Computed values

## V5Fe (P4/mmm)
r2SCAN results
unit-cell volume (6 atoms): 75.50 Å³
volume per atom: 12.58 Å³

## SnCd2STe2 (Imm2)
PBEsol results
cell volume V (Z = 2): 310.7 Å³
volume per atom: 25.89 Å³

## Ni3Sb2 (Ibam)
r2SCAN results
conventional cell volume (20 atoms): 314.4 Å³

## Mg3HgSe4 (P-43m)
rev-vdW-DF2 results
cell volume: 224.4 Å³
number of formula units Z: 1

## AlN (Fm-3m)
SevenNet-0 (machine-learned potential) results
cell volume V (8 atoms): 67.11 Å³

## Cu2ZnSiSe2S2 (C2)
r2SCAN results
unit cell volume: 311.4 Å³
number of formula units Z: 2

## NaMn2AsTe (P4mm)
r2SCAN results
unit cell volume (5 atoms): 133.5 Å³

## UCo6Ge6 (P6/mmm)
SevenNet-l3i5 (machine-learned potential) results
unit cell volume (Z = 1): 181.6 Å³

## Sb2Se2Te (R3m)
PET-MAD-S 1.6+D3(BJ) (machine-learned potential) results
volume of the conventional unit cell (hexagonal axes, Z = 3): 433.4 Å³

## Yb2PbH2 (I4/mmm)
r2SCAN results
cell volume V (Z = 2): 181.4 Å³

## PtSi3 (P4/mbm)
r2SCAN results
volume of the conventional unit cell: 247.5 Å³
number of formula units Z: 4

## ordered SrPb2Sb1.5As0.5 (Cm)
r2SCAN results
unit-cell volume: 686.8 Å³
number of atoms in the cell: 20
volume per atom: 34.34 Å³

## HfS2 (Pca21)
r2SCAN results
unit cell volume (Z = 4): 237.4 Å³

## 3C-SiC (F-43m)
PBE results
volume of the unit cell (Z = 4): 84.03 Å³

## ordered In0.5Ga0.5BN2 (P3m1)
PET-OMAD-S (machine-learned potential) results
unit cell volume: 75.75 Å³
number of atoms in the cell: 8
volume per atom: 9.469 Å³

## MgCu2O4 (I41/a)
AM05 results
conventional cell volume (Z = 4): 270.7 Å³
volume per atom: 9.667 Å³

## SrLaAl2O6 (P4/mmm)
PBEsol results
conventional cell volume (Z = 1): 108.3 Å³

## YNiB2 (Cmcm)
r2SCAN results
unit cell volume: 185.4 Å³
number of atoms in the cell: 16

## Mg2Pt4B (Cmmm)
PET-OMAD-S (machine-learned potential) results
unit-cell volume: 206.3 Å³
number of formula units Z: 2

## Ni12LiAl3 (P4/mmm)
PET-OMat-S (machine-learned potential) results
unit-cell volume (Z = 1): 177.9 Å³

## AuBrCl (P21/m)
HSE06+D3(BJ) results
volume of the unit cell (6 atoms): 157.4 Å³

## ScCuS2 (R-3m)
HISS results
unit cell volume (hexagonal axes, 12 atoms): 262.5 Å³

## ordered CaAuSi0.75Ge0.25 (R3)
PBEsol results
unit cell volume (hexagonal axes, 36 atoms): 801.1 Å³

## SrB6 (Pm-3m)
PET-OMat-S (machine-learned potential) results
cell volume: 73.83 Å³
number of atoms in the cell: 7
volume per atom: 10.55 Å³